Simulation summary

| Crystal | Space group | Functional | Remark | Result |
|---|---|---|---|---|
| omeiite (OsAs2) | Pnnm | r2SCAN+rVV10 | - | magnetic moment per formula unit 0.00 μB |
| BaIBr | Pnma | DFT-r2SCAN | - | magnetic moment per formula unit 0.00 μB |
| AuBe12 | I4/mmm | DFT-PBE | - | total magnetic moment 0.00 μB/formula unit |
| lead iron fluoride PbFeF7 | C2/m | r2SCAN+U | - | total spin moment per formula unit 0.00 μB |
| scandium magnesium oxide Sc6Mg3O | R-3m | DFT-r2SCAN | - | magnetic moment 4.44 μB/formula unit |
| Ta-Co-Ni compound TaCo2Ni | I-4m2 | WC | - | net moment 1.59 μB/formula unit |
| Mn-Fe compound Mn3Fe5 | R32 | DFT-r2SCAN | another spin order may be lower | total spin moment per formula unit 24.49 μB |
| Ti-W compound TiW | Cmmm | DFT-PBEsol | - | net moment 0.00 μB/formula unit |
| FeNbO2F2 | Imma | PBE+U | another spin order may be lower | magnetic moment 3.59 μB per formula unit |
| lithium bismuth oxide LiBiO2 | P4/nmm | DFT-r2SCAN | - | magnetic moment 0.00 μB/formula unit |
| strontium niobium oxide SrNb2O4 | Pbcm | DFT-HSE06 | - | total spin moment per formula unit 0.00 μB |
| RaCdSiS4 | Ama2 | r2SCAN+rVV10 | - | total spin moment per formula unit 0.00 μB |